Calculated properties

DFT (PBEsol) predicts that tetragonal ScNiC2 [P4/nmm] has a phonon-limited basal-plane resistivity at room temperature of 29.57 micro-ohm cm, a phonon contribution to the c-axis resistivity at room temperature of 27.89 micro-ohm cm, an electron-phonon coupling strength λ of 0.490 and an electron MFP at room temperature of 5.154 nm.

HSE06 hybrid DFT gives orthorhombic Nb2TiMo [Cmm2] a density of states within about 0.2 eV of the Fermi energy of 0.993 states/eV per atom and a mean magnitude of the group velocity on the Fermi surface of 3.745 10⁵ m/s.

r2SCAN+rVV10 predicts that the (110) facet of cubic TiRuCoAl [F-43m] (6.3 Å thick film) (remark: doubtful: the k-mesh, or the interpolation on it, may be too coarse) has a density of states within about 0.2 eV of the Fermi energy of 0.732 states/eV per atom.

DFT-LDA gives V2H [C222] a density of states within about 0.2 eV of the Fermi energy of 0.639 states/eV per atom and a mean magnitude of the group velocity on the Fermi surface of 3.625 10⁵ m/s.

r2SCAN meta-GGA predicts that tetragonal SrFe2P2 [I4/mmm] has a shortest Fe–P bond length of 2.29 Å and a shortest Sr–P bond length of 3.24 Å.

r2SCAN+U gives orthorhombic Pb2CoNpO8 [Cmmm] a formation energy relative to the convex hull of 60 meV atom⁻¹ and a volumetric mass density of 8.58 g/cm3.

r2SCAN meta-GGA gives orthorhombic Al4GeS7 [Pmn2_1] (T = 300 K) a grain-interior phonon thermal conductivity parallel to a at 100 nm grain size of 0.57 W m-1 K-1, an intragrain lattice thermal conductivity along b for a grain size of 100 nm of 0.64 W m-1 K-1 and a c-axis lattice thermal conductivity of a single 100 nm grain of 0.77 W m-1 K-1.

r2SCAN meta-GGA gives orthorhombic LaMg6In6 [Immm] a L* (CIELAB colour) of 88, an a* value of 0.00, a CIE 1976 b* coordinate of -1 and a chroma C* of 2.

r2SCAN meta-GGA predicts that Na4Ga3Ge3O12I [P-43n] (at 600 K) has an upper cut-off frequency enclosing 50% of the integrated spectral thermal conductivity κ(ω) of 33 cm⁻¹ and an upper cut-off frequency enclosing 90% of the integrated spectral thermal conductivity κ(ω) of 130 cm⁻¹.

r2SCAN+rVV10 gives a film of P4/mbm YB4(100) on Fdd2 Ag2O3(110) a minimum atom–atom distance between film and substrate of 1.38 Å and an interface dipole (ID) of -2.76 eV.

r2SCAN meta-GGA predicts that tetragonal Pd15Zn4Sb [P4/mmm] has an electron occupation of the 5p subshell per antimony atom of 3.0 and an EF-referenced center of mass of the occupied Sb 5p partial DOS of -4.87 eV.

r2SCAN meta-GGA gives orthorhombic LaCuZn2Al [Imm2] a D(EF) of 0.63 per eV per atom.

r2SCAN+U predicts that orthorhombic PrNiO3 has an ε2 at 0.5 eV excluding the intraband (Drude) term of 4.2, an ε2 at 0.75 eV excluding the intraband (Drude) term of 5.0, an ε2 at 1 eV excluding the intraband (Drude) term of 7.4, an ε2 at 1.25 eV excluding the intraband (Drude) term of 8.0, an ε2 at 1.5 eV excluding the intraband (Drude) term of 5.6 and an ε2 at 2 eV excluding the intraband (Drude) term of 3.3.

r2SCAN meta-GGA predicts that rhombohedral Ti2In2N [R-3m] has a ratio of the two largest principal plasma energies (smaller/larger) of 1, a solar-weighted absorptance of a planar surface of 43 %, a T_vis (daylight, 200 nm thick film) of 0.00 %, a −Re(ε)/Im(ε) at a wavelength of 555 nm of 0.00, an optical reflectance for 555 nm light of 57 % and a polarization contrast in reflectance at 555 nm of 6 points.

r2SCAN meta-GGA predicts that monoclinic LaYIr [C2/m] has a λ at the reflectance dip of 540 nm and a reflectivity at the bottom of the spectral dip of 39 %.

r2SCAN + SOC gives rhombohedral TiNb3Fe8 [R3m] a magnetocrystalline anisotropy energy of -0.012 meV per magnetic atom and a total spin magnetisation (μ₀M_spin) of 1.17 T.

r2SCAN meta-GGA gives monoclinic Zn2Al2S5 [C2] a bulk modulus of 57 GPa.

r2SCAN meta-GGA predicts that tetragonal Ta2WFe [P4/mmm] has an ε2 at 3 eV excluding the intraband (Drude) term of 19 and an ε2 at 5 eV excluding the intraband (Drude) term of 15.

r2SCAN+U predicts that monoclinic AgZnCoF6 [Cc] has a dE_g/dP of -80.2 meV/GPa, a calculated derivative of the band gap with respect to ln V of 3.69 eV, a calculated logarithmic volume derivative of the minimum direct bandgap of 3.69 eV, a d ln M/d ln V of 0.14 and a bulk modulus −V(∂P/∂V) of 46.1 GPa.

r2SCAN+U+rVV10 gives tetragonal K2CrI4 [I4/mmm] a σ_abs/V for a small spherical nanoparticle in water at λ = 400–700 nm of 2.1 μm²/μm³ and a σ_abs/V for a small spherical nanoparticle in water at λ = 700–1350 nm of 6.8 μm²/μm³.

r2SCAN meta-GGA predicts that the (001) surface of Nb2Rh2GaSb [I-42d] (ending in Nb2GaSb over 2 Rh) has an electron work function of 4.1 eV.

r2SCAN+SOC gives zinc replacing aluminum (Zn_{Al}) in hexagonal TiNi2Al [P6_3/mmc] (substituted fraction x = 1/8) a substitution energy E_sub of 1.1 eV.

DFT (PBEsol) gives orthorhombic Cu2CdSnTe4 [Aem2] (remark: doubtful: it relaxed to a cell whose proportions differ from the given one's by over 8%) a bulk modulus of 49 GPa.

r2SCAN with HSE06 band edges predicts that O vacancy in HfW2O8 [P213] (site 4a at 0.48 0.48 0.48) (remark: further charges may be stable) has a number of unpaired electrons per defect of charge +2 of 0.00, a number of unpaired electrons per defect of charge +1 of 1 and a number of unpaired electrons per defect of charge 0 of 0.00.

r2SCAN meta-GGA gives monoclinic LiTbW2O8 [P2/c] an atomic volume of 12 Å³/atom.

r2SCAN+U+rVV10 predicts that triclinic BiTi2O5 [P-1] has an atomic volume of 13 Å³/atom.

r2SCAN+rVV10 predicts that Ni5Ga2Te4 [P-3m1] has an electronic density of states N(EF) with SO coupling of 0.50 per eV per atom.

r2SCAN meta-GGA gives rhombohedral ordered Cd0.6Hg0.4S0.2Se0.8 [R3m] a volumetric mass density of 6.330 g/cm3, an average nearest-neighbor distance of 2.632 Å, a length of lattice vector a of 4.320 Å, a c lattice constant of 52.90 Å and a mean Hg-site bond distance (CN = 4) of 2.667 Å.

r2SCAN+U predicts that Ba3GaPu2O9 [P3] has a principal EFG component Vzz at the Ga site of 0.78 ×10²¹ V/m², a η of the EFG at Ga of 0.00, an absolute value of the nuclear quadrupole coupling constant of gallium of 3.21 MHz and a highest-frequency Ga NQR line of 1.61 MHz.

r2SCAN+U+rVV10 gives delafossite CuFeO2 [R-3m] a shear modulus μ of 49 GPa and a tensile modulus of 134 GPa.

HSE06 hybrid DFT gives monoclinic LaBi3Ti3O12 [Pc] a calculated Eg (direct) of 3.99 eV, a calculated band gap including spin-orbit coupling of 3.72 eV and a calculated lowest direct bandgap including spin-orbit interaction of 3.83 eV.

HSE06 hybrid DFT gives monoclinic La2UZrN4 [P2/m] a calculated band gap of 0.0 eV.